InGaPAs [P3m1] was studied in GFN1-xTB (tight binding), where its volume of the unit cell equals 97.56 Å³ and its number of atoms in the cell equals 4.